DFT results

Q: What does r2SCAN give for Ni3Sb in Pmmn?
A: The real part of the dielectric function at 633 nm is -4.7 and the ε_2 at 633 nm is 13.

Task: estimate the LDA result for YGa₃ intermetallic in #221.
Answer: electronic density of states near the Fermi level (within about 0.2 eV) 0.386 states/eV per atom and average Fermi velocity 7.859 10⁵ m/s

Q: What does r2SCAN give for silver tungsten oxide (Ag₂W₂O₇) in #12?
A: The E_hull is 66 meV atom⁻¹, the atomisation energy per atom is 5.46 eV per atom, the calculated density is 6.61 g/cm3 and the SOC-corrected formation energy is -1.667 eV per atom.

Task: estimate the r2SCAN result for Al2GeTe in I-42d.
Answer: theoretical E_g (direct) 1.363 eV